Calculated properties

When an Al(Zn) center in orthorhombic BaCaZnP2 (space group Cmc21, no. 36) (at the defect's most favorable μ limit) is calculated with r2SCAN+rVV10 with HSE06 band edges, the defect formation energy at the valence band maximum (q = +1) is -0.83 eV and the defect formation energy at the valence band maximum (q = 0) is 0.34 eV.
We ran r2SCAN+rVV10 on tetragonal La4CBi2 (space group I4/mmm, no. 139) and found that its cell volume per atom is 31.6 Å³/atom.
When a Sb(Te) center in rhombohedral Ba4Nb2TeO12 (space group R3m, no. 160) (at the defect's most favorable μ limit) is calculated with r2SCAN with HSE06 band edges, the defect formation energy at the valence band maximum (q = 0) is 1.66 eV and the defect formation energy at the valence band maximum (q = -1) is 2.82 eV.
We ran r2SCAN meta-GGA on tetragonal LaYCu2As4 (space group P4mm, no. 99) and found that its ⟨ε2^inter⟩ (800–2500 nm) is 14.
We ran r2SCAN meta-GGA on LaZnAl (space group Pnma) and found that its B0 is 55 GPa.
We ran r2SCAN+U on trigonal TlInUCl6 (space group P-31c, no. 163) and found that its Vzz(Tl) is 4.25 ×10²¹ V/m², its η of the EFG at Tl is 0.00, its Vzz(In) is 1.96 ×10²¹ V/m², its η of the EFG at In is 0.00, its size of the In NMR quadrupolar coupling CQ is 36.6 MHz and its highest nuclear quadrupole resonance frequency of indium is 6.10 MHz.
We ran r2SCAN meta-GGA on hexagonal ScPtSi (space group P-62m, no. 189) and found that its Sc 3d partial density of states at the Fermi level per eV per Sc atom is 0.52, its Pt 5d partial density of states at the Fermi level per eV per Pt atom is 0.28 and its Si 3p partial density of states at the Fermi level per eV per Si atom is 0.25.
We ran DFT-LDA on tetragonal Nb2Fe (space group I4/mmm, no. 139) and found that its magnetic moment per atom is 0.17 μB per atom.
We ran HSE06 hybrid DFT on cubic MgLa2Zn (space group Fm-3m, no. 225) (remark: without LO-TO splitting) and found that its highest optical phonon frequency at Γ is 201 cm⁻¹.
When trigonal SrPuNbO6 (space group P-31c, no. 163) is calculated with r2SCAN meta-GGA, the first-neighbor distance r(Nb–O) is 2.00 Å, the first-neighbor distance r(Pu–O) is 2.13 Å and the first-neighbor distance r(Sr–O) is 2.57 Å.
When tetragonal ScPd6Al (space group P4/mmm, no. 123) is calculated with r2SCAN meta-GGA, the cell volume per atom is 15.1 Å³/atom.
We ran r2SCAN+rVV10 on cubic La3Au3Bi4 (space group I-43d, no. 220) and found that its cV(298 K) is 0.133 J g⁻¹ K⁻¹.
When monoclinic PdP2O7 (space group P21/c, no. 14) is calculated with r2SCAN meta-GGA, the average Pd Bader charge is 1.70 e, the average P Bader charge is 3.87 e and the average O Bader charge is -1.35 e.
We ran r2SCAN with HSE06 band edges on Ru vacancy in half-Heusler NbRuSb (space group F-43m) (in the growth that favours it most) and found that its formation energy with the Fermi level at midgap is 1.81 eV.
We ran DFT-LDA on rhombohedral YSc2Al2N5 (space group R3m, no. 160) (-1% (0001) biaxial strain) (remark: doubtful: the gap is so narrow that the bands may be crossed or inverted) and found that its calculated lowest direct band-gap energy E_dir is 0.912 eV.
We ran HSE06 hybrid DFT on a Nd(Zn) center in trigonal Zn2TeSe (space group P3m1, no. 156) (on the 1a site, fractional coordinates 0, 0, 0) (remark: 4f levels left out) and found that its donor level (+/0) above Ev is 1.48 eV and its donor ionization energy (+/0) is 0.02 eV.